First-principles data

At the Boltzmann equation in r²SCAN+rVV10 level, orthorhombic Cd₃Tl₂Te₄ (Pnma) (temperature: 300) shows a r2SCAN+vdW average phonon linewidth-to-frequency ratio at 300 K of 8.3 %.